Simulation summary

B3InSb3As (Pmm2) by r2SCAN → unit cell volume (Z = 1) 164.0 Å³, volume per atom 20.50 Å³
intermetallic Ba2Sn3 (Immm) by MACE-MPA-0 (machine-learned potential) → unit cell volume 361.2 Å³, number of atoms in the cell 10